First-principles data

Calculations on In4 S1 Te3 in #42 with GGA-PBEsol yield a unit cell volume of 936.0 Å³ and a number of formula units Z of 4.
Calculations on Ge1 O6 Pb1 Ti1 Zr1 in #25 with MACE-MPA-0 (machine-learned potential) (remark: doubtful: it relaxed to a cell whose proportions differ from the given one's by over 8%) yield a unit cell volume (Z = 1) of 147.5 Å³.